With r²SCAN+rVV10, we obtain for AcH2(111)/MgTiO3(0001) (remark: this method failed a lab check: work of separation) an ideal work of separation (W_sep) of 1.63 J/m².
With HSE, we obtain for a disordered solid solution of Ga0.889In0.111Sb in F-43m, cubic a band gap from the valence band maximum to the conduction band edge at L of 1.02 eV.
With r²SCAN, we obtain for 2H delafossite AuAlO2 an electric field gradient (EFG) V_zz at aluminum nuclei of 1.38 ×10²¹ V/m², an Al-site field-gradient asymmetry parameter of 0.00, an absolute value of eQV_zz/h at the aluminum nucleus of 4.89 MHz, a highest zero-field quadrupole resonance frequency of the Al nuclei of 1.47 MHz, an electric field gradient (EFG) V_zz at oxygen nuclei of 5.52 ×10²¹ V/m² and an O-site field-gradient asymmetry parameter of 0.00.
With r²SCAN+U, scaled to measurement, we obtain for monoclinic Tl2Ca3Br8 in C2/m, monoclinic a photoluminescence (PL) emission energy of divalent manganese from r2SCAN with a Hubbard U correction of 1.98 eV.
With HSE06 with r²SCAN's spin-orbit shift, we obtain for a GeSe/phosphorene heterobilayer a calculated E_g(bottom layer) of 1.55 eV and a calculated E_g(top layer) of 1.82 eV.
With r²SCAN, we obtain for tetragonal ScRh2Zn in P4/mmm, tetragonal a real permittivity ε′ at 633 nm of 3.5 and an imaginary permittivity ε″ at 633 nm of 18.
Calculations on monoclinic SnPtS3Se in Cm, monoclinic with HISS+SOC yield a calculated minimum direct band gap of 2.374 eV and a hole effective mass (harmonic mean over directions) of 0.742 mₑ.
Calculations on Ag7AuF12 in Immm with HSE yield a size of the largest magnetic moment inside any silver atomic sphere of 0.57 μ_B.
Calculations on conduction electrons in orthorhombic Sr4(CN2)N2 in Pnma, orthorhombic with HSE06+SOC yield a thermopower S with 1e+18 carriers/cm³ at 900 K of -536 μV/K, a thermopower S with 1e+19 carriers/cm³ at 900 K of -340 μV/K and a thermopower S with 1e+20 carriers/cm³ at 900 K of -156 μV/K.
With HSE, we obtain for orthorhombic Rb5(HF2)F4·2H2O in Pccn, orthorhombic a calculated band gap of 7.53 eV.
Calculations on ScZr2MgN in P4/mmm (+2.4% biaxial strain in the (001) plane) with HISS yield a N(E) within ~0.2 eV of E_F of 0.392 states/eV per atom, a total energy per atom referenced to zero strain of 18.69 meV atom⁻¹ and a mean in-plane stress (negative in compression) of 6.485 GPa.
With r²SCAN+U, we obtain for triclinic ZnV4(PO4)6 in P-1, triclinic a highest spin moment in any atom-centred sphere of 0.83 μ_B.
With r²SCAN, we obtain for cubic GeP2 in Pa-3, cubic a lowest zone-center optical phonon frequency (negative if imaginary) of 95.31 cm-1.
With rev-vdW-DF2, we obtain for cubic In4AsN3 in Pm-3m, cubic (remark: doubtful: the cell and its end members may not have kept one structure) an energy of mixing ΔE_mix (reference states: InN and InAs, both in space group Fm-3m) of 390.2 meV atom⁻¹.
Calculations on Ba2CoAuN in P4/mmm with PBEsol+DMFT yield a highest long-lived on-site d-electron moment in the paramagnetic (PM) phase of 1.133 μ_B, a max. d-shell μ_inst of 1.822 μ_B and a mass enhancement m*/m of 2.871.
Calculations on RbAgCaH4 in I4mm with GGA-PBEsol yield an E_f of 0.02 eV per atom.
With r²SCAN, we obtain for tetragonal CaCo2Ge2 in I4/mmm, tetragonal a volume per atom of 16.0 Å^3/atom.
With optB86b-vdW, we obtain for monoclinic Zr2NbVW2 in C2/m, monoclinic a calculated band gap of 0.00 eV.
With r²SCAN, we obtain for a (10-1)-oriented surface of monoclinic Ca3Si2O7 in P2_1/c, monoclinic (outermost layer O, subsurface O, Ca and SiO) a height of occupied surface states above the valence-band maximum (VBM) of 0.61 eV, a depth of empty surface states below the conduction band minimum of 0.27 eV and an azimuthally averaged tensile surface stress of 0.3 N/m.
Calculations on rhombohedral Ti2Fe3As2 in R3m, rhombohedral with r²SCAN yield a CBM effective mass of 8.20 mₑ.
Calculations on tetragonal VCoPt2 in P4/mmm, tetragonal with r²SCAN yield a reflectance at 450 nm of 66 %, a reflectance at 550 nm of 67 %, a reflectance at 633 nm of 68 % and a reflectance at 650 nm of 67 %.
Calculations on AlF3(0001)/PtF4(010), fit 2 with r²SCAN+rVV10 yield an ideal work of separation (W_sep) of 0.896 J/m², a shortest film–substrate distance of 1.83 Å and a dipole-induced potential shift at the interface of -0.288 eV.
With r²SCAN, we obtain for tetragonal Ta2NbRh3 in P4/mmm, tetragonal a real permittivity ε′ at 633 nm of 7.1 and an imaginary permittivity ε″ at 633 nm of 31.
With r²SCAN, we obtain for orthorhombic LaNbSn2 in Cmcm, orthorhombic a max. atomic moment of 0.13 μ_B, a saturation magnetic polarisation J_s of 0.02 T and a Fermi-level spin polarization magnitude of 7 %.